Computed values

Crystal & Space group & Theory & Mean bond length at the S site for 5-fold coordination [Å] & Mean bond length at the Se site for 5-fold coordination [Å] \\
\hline
ordered GeMgSeS$_{0.5}$Te$_{0.5}$ & Cm & HSE06 & 2.675 & 2.749 \\